r²SCAN run on Ag2 Y1 Zn3 (#191) finished: energy above hull = 14 meV/atom, cohesive energy = 2.66 eV/atom, states at Fermi level = 0.44 per eV per atom, unenhanced Sommerfeld coefficient = 6.24 mJ/(mol K²), density = 7.74 g/cm³